Q: What does r2SCAN give for Na₅WO₄N in Cmc2₁?
A: The ΔE_hull is 0.0 meV per atom, the cohesive energy of the solid is 4.40 eV atom⁻¹, the mass per unit volume is 4.20 g/cc and the formation energy E_f calculated with spin–orbit coupling (SOC) is -1.714 eV atom⁻¹.

Q: What does r2SCAN+rVV10 give for RbCa₂Cl₅ in Immm?
A: The average partial charge on rubidium by Bader partitioning is 0.88 e, the average partial charge on calcium by Bader partitioning is 1.60 e and the average partial charge on chlorine by Bader partitioning is -0.82 e.

Q: What does r2SCAN give for WFe3Ir4 in C2/m?
A: The W-site μ_spin magnitude (incl. SOC) is 0.25 μB, the Fe-site μ_spin magnitude (incl. SOC) is 3.09 μB and the total spin magnetic moment with spin-orbit coupling is 3.06 μB per formula unit.

Task: estimate the rSCAN result for Cu3Au-type VIr₃ (uniaxial ε_[001] = +3%, ε⊥ = 0).
Answer: DOS within ~0.2 eV of EF 0.506 states/eV per atom and ⟨vF⟩ 4.995 10⁵ m/s